Computed values

We ran r2SCAN+rVV10 shifted to the HSE06 gap on HgSiPH (P3m1) and found that its refractive index at 589 nm (across c) is 4.41 and its refractive index at 589 nm (along c) is 2.87.